First-principles data

Task: estimate the DFT-r2SCAN result for Zr₂C [R3̄m].
Answer: elastic stiffness C11 278 GPa, elastic stiffness C12 65.3 GPa, elastic stiffness C13 55.3 GPa, elastic stiffness C33 208 GPa, elastic stiffness C44 38.3 GPa and elastic stiffness C14 -21.7 GPa